Cr on Zn's site in zinc-blende ZnSe (space group F-43m) was studied in r²SCAN with HSE06 band edges, where its number of singly occupied orbitals in the +2 charge state equals 2, its number of singly occupied orbitals in the +1 charge state equals 3, its number of singly occupied orbitals in the 0 charge state equals 4 and its number of singly occupied orbitals in the -1 charge state equals 5.

La on Sr's site in SrTeO4 (space group Pbcn) was studied in r²SCAN with HSE06 band edges, where its number of singly occupied orbitals in the +1 charge state equals 0.00, its number of singly occupied orbitals in the 0 charge state equals 1 and its number of singly occupied orbitals in the -1 charge state equals 0.00.

H in an interstitial position in indium tribromide (space group R-3) was studied in r²SCAN+rVV10 with HSE06 band edges, where its number of singly occupied orbitals in the +1 charge state equals 0.00, its number of singly occupied orbitals in the 0 charge state equals 1 and its number of singly occupied orbitals in the -1 charge state equals 0.00.

Within r²SCAN with HSE06 band edges, F at the O position in Ti3Mg2O8 (space group P6_3mc) (direct coordinates 0.16 0.84 0.27, Wyckoff symbol 6c) (remark: further charges may be stable) is found to have a number of singly occupied orbitals in the +1 charge state of 0.00 and a number of singly occupied orbitals in the 0 charge state of 1.

N at the O position in WBi6O12 (space group R-3) (crystallographic site 18f, atomic coordinates (0.04, 0.17, 0.88)) was studied in r²SCAN+rVV10 with HSE06 band edges, where its number of singly occupied orbitals in the +3 charge state equals 0.00, its number of singly occupied orbitals in the +2 charge state equals 1, its number of singly occupied orbitals in the +1 charge state equals 0.00 and its number of singly occupied orbitals in the -1 charge state equals 0.00.

Within r²SCAN with HSE06 band edges, B at the C position in alpha-dimagnesium tricarbide (2a site at (0, 0, 0)) (remark: further charges may be stable) is found to have a number of singly occupied orbitals in the 0 charge state of 1 and a number of singly occupied orbitals in the -1 charge state of 0.00.

Within r²SCAN with HSE06 band edges, C on N's site in Sr2TaN3 (space group Cmc21) (site 4a at 0 0.39 0.13) is found to have a number of singly occupied orbitals in the +1 charge state of 0.00, a number of singly occupied orbitals in the 0 charge state of 1 and a number of singly occupied orbitals in the -1 charge state of 0.00.

Na in an interstitial position in zircon-type hafnium(IV) silicate was studied in r²SCAN with HSE06 band edges, where its number of singly occupied orbitals in the +1 charge state equals 0.00 and its number of singly occupied orbitals in the 0 charge state equals 1.

Within r²SCAN with HSE06 band edges, O vacancy in Cd2BeO3 (space group Cmc21) (site 4a at 0 0.41 0.16) (remark: further charges may be stable) is found to have a number of singly occupied orbitals in the +2 charge state of 0.00, a number of singly occupied orbitals in the +1 charge state of 1 and a number of singly occupied orbitals in the 0 charge state of 0.00.

Within r²SCAN with HSE06 band edges, Te on the Al site in Al2Ag2TeS3 (space group C2) is found to have a number of singly occupied orbitals in the +1 charge state of 0.00, a number of singly occupied orbitals in the 0 charge state of 1, a number of singly occupied orbitals in the -1 charge state of 0.00 and a number of singly occupied orbitals in the -2 charge state of 1.

Within r²SCAN with HSE06 band edges, Cr at the Zn position in Zn3CdS4 (space group P-43m) (remark: further charges may be stable) is found to have a number of singly occupied orbitals in the +2 charge state of 2, a number of singly occupied orbitals in the +1 charge state of 3, a number of singly occupied orbitals in the 0 charge state of 4 and a number of singly occupied orbitals in the -1 charge state of 5.

K on Ba's site in Ba2ZnSi2O7 (space group C2/c) was studied in r²SCAN with HSE06 band edges (remark: further charges may be stable), where its number of singly occupied orbitals in the 0 charge state equals 1 and its number of singly occupied orbitals in the -1 charge state equals 0.00.

P on S's site in CuBS2 (space group I-42d) was studied in r²SCAN with HSE06 band edges, where its number of singly occupied orbitals in the 0 charge state equals 1 and its number of singly occupied orbitals in the -1 charge state equals 0.00.

Within r²SCAN with HSE06 band edges, N at the O position in disilver dimolybdate (space group P-1) (atomic position 2i: 0.14, 0.75, 0.84) is found to have a number of singly occupied orbitals in the +3 charge state of 0.00, a number of singly occupied orbitals in the +2 charge state of 1, a number of singly occupied orbitals in the +1 charge state of 0.00, a number of singly occupied orbitals in the 0 charge state of 1 and a number of singly occupied orbitals in the -1 charge state of 0.00.

Within r²SCAN+rVV10 with HSE06 band edges, Sc on the In site in ZrIn3Sc3Se8 (space group R-3m) (remark: further charges may be stable) is found to have a number of singly occupied orbitals in the +1 charge state of 1.

The Al vacancy in AlGaAg2O4 (space group P-3m1) was studied in r²SCAN with HSE06 band edges, where its number of singly occupied orbitals in the -2 charge state equals 1 and its number of singly occupied orbitals in the -3 charge state equals 0.00.